Calculated properties

Compound; Symmetry; Theory; Remark; Electronic contribution to the thermal conductivity (WF law, PBEsol, 300 K) [W/mK]; Ratio of bulk to shear moduli (K/G); Speed of longitudinal sound waves [km/s]; Speed of sound (transverse waves) [km/s]; vm [km/s]; Debye temperature TD [K]; Minimum lattice thermal conductivity κ_min [W/mK]
YMgGaSn; Pmmm; r2SCAN meta-GGA; metallic, and in good metals electrons carry most of the heat; 48; 1.68; 4.44; 2.56; 2.84; 300; 0.67